DFT results

r2SCAN+rVV10 predicts that LiBaSb [P63/mmc] (600 K) has a 50% quantile of the κL-weighted phonon frequency distribution of 52 cm⁻¹ and a 90% quantile of the κL-weighted phonon frequency distribution of 85 cm⁻¹.

r2SCAN gives CaMgSi2O6 [C2/c] a C44 of 67.0 GPa, a C55 of 42.5 GPa, a C66 of 61.9 GPa, a C15 of 28.5 GPa, a C25 of 8.2 GPa and a C35 of 13.6 GPa.